Computed values

With r2SCAN+rVV10 with HSE06 band edges, we obtain for a PtSi (100) contact to AlN (101̄0) (remark: this method failed a lab check: a barrier's change between two metals on one substrate) an electron barrier of 3.03 eV and a hole barrier of 2.61 eV.
With r2SCAN with spin–orbit coupling, we obtain for holes in UTiNb2O10 (Fddd) (remark: The holes are so heavy that they may hop rather than move in bands, which the calculation assumes) a Seebeck coefficient at 300 K (doping 1e+18 per cm³) of 753 μV/K, a Seebeck coefficient at 300 K (doping 1e+19 per cm³) of 555 μV/K, a Seebeck coefficient at 300 K (doping 1e+20 per cm³) of 357 μV/K and a Seebeck coefficient at 300 K (doping 1e+21 per cm³) of 164 μV/K.
Calculations on holes in ZrO₂ (P4₂/nmc) with HSE06 with spin–orbit coupling yield a highest power factor over relaxation time (300 K) of 54 ×10¹⁰ W/(m K² s), a highest power factor over relaxation time (600 K) of 95 ×10¹⁰ W/(m K² s) and a highest power factor over relaxation time (900 K) of 120 ×10¹⁰ W/(m K² s).
With r²SCAN, we obtain for Pm2Eu (I4/mmm) (remark: 4f moments left out) a largest atomic moment of 7.27 μB, a magnetisation of 0.77 T, a size of the spin polarisation at Fermi level of 54 % and a lead of parallel spins over the best other order of 66 meV per magnetic atom.
Calculations on MgTi₂Pt₃ (P4/mmm) with GGA-PBEsol yield a formation energy of -0.90 eV per atom.
Calculations on electrons in SrCrO4 (I41/a) with r2SCAN with spin–orbit coupling yield a Seebeck coefficient at 900 K (doping 1e+18 per cm³) of -816 μV/K, a Seebeck coefficient at 900 K (doping 1e+19 per cm³) of -618 μV/K, a Seebeck coefficient at 900 K (doping 1e+20 per cm³) of -420 μV/K and a Seebeck coefficient at 900 K (doping 1e+21 per cm³) of -230 μV/K.
With r²SCAN, we obtain for Sc substituting for Y (6-fold site) in YNi3Ga2 (P6/mmm) (1 in 6) a density of states within about 0.4 eV of the Fermi level of 0.523 states/eV per atom.
Calculations on Ba₄SnP (P4/mmm) with r²SCAN yield a magnetic moment of 0.15 μB per atom.
With anisotropic Eliashberg theory in r2SCAN, we obtain for La₂Rh (Pnma) (spin-orbit: if heavy) a superconducting temperature by anisotropic Eliashberg theory in r2SCAN, with any correction for spin-orbit coupling of 2.5 K.
Calculations on LaBiO₄ (P2₁) with r²SCAN yield a magnetic moment of 0.00 μB per atom.
With r²SCAN, we obtain for TmCo4B4 (P42/nmc) a bulk modulus of 241 GPa.
Calculations on TaVPt₁₄ (P4/mmm) with r²SCAN yield a magnetic moment of 0.00 μB per atom.
With HSE12s+SOC, we obtain for a neutral niobium vacancy (VNb) in a sheet of TaNbAgS₄ (28-atom cell) a density of states within about 0.4 eV of the Fermi level of 0.375 states/eV per atom.
With Boltzmann transport in two models of scattering (r2SCAN's bands fitted to HSE06's, with spin-orbit coupling), we obtain for WSi2 (C222) (temperature: 600, bands: hse06, doping: 20) a two-signed Seebeck coefficient at 600 K of 76 μV/K.
Calculations on PuHfBr₆ (C2/m) with r2SCAN+rVV10 yield a volume of 32.2 Å³ per atom.
Calculations on the (0 0 1) facet of Pt₂Be₂Tl (I4/mmm) with r²SCAN yield a surface energy of 0.33 J/m².
Calculations on a film with its surfaces parallel to the (0001) planes of HfSi₂ (about 11 Å thick, with Zr for the outermost Hf) with HSE (remark: doubtful) yield a density of states within about 0.2 eV of the Fermi level of 0.293 states/eV per atom.
With GGA-PBEsol, we obtain for full-Heusler Cu₂MnSn (spins parallel) a calculated band gap of 0.00 eV.
With GGA-PBEsol, we obtain for Co₂Pt₂Cu (Imm2) a volume of 12.7 Å³ per atom.
With HSE, we obtain for Mg₅CdS₆ (C2/m) a calculated band gap of 3.08 eV.
Calculations on RuOF₂ (P2₁/c) with r2SCAN shifted to the HSE06 gap yield a calculated onset above band gap of 0.10 eV, an onset of direct absorption at 10 per μm of 2.23 eV, a direct absorption at 589 nm of 0.00 per μm and an efficiency of an ideal solar cell 0.5 μm thick by direct absorption of 18.7 %.
With r²SCAN, we obtain for BaSr₃Au₂ (C2/m) an elastic constant (C44) of 7.9 GPa, an elastic constant (C55) of 9.7 GPa, an elastic constant (C66) of 13.8 GPa, an elastic constant (C15) of 0.7 GPa, an elastic constant (C25) of 2.6 GPa and an elastic constant (C35) of 0.2 GPa.
Calculations on Gd₂MoO₅ (P2/m) with r²SCAN yield a formation energy of -3.16 eV per atom.
With r²SCAN, we obtain for Zr₆FeSe₂ (P6̄2m) a resistivity times mean free path along worst axis of 61.8 ×10⁻¹⁶ Ω m² and a spin polarisation of current of 29 %.